Calculated properties

Formula	Symmetry	Method	Intrinsic resistivity at 300 K [μΩ-cm]
Sc4InS2	Cmcm	r²SCAN	63
YPt2Sn	P63/mmc	r²SCAN	17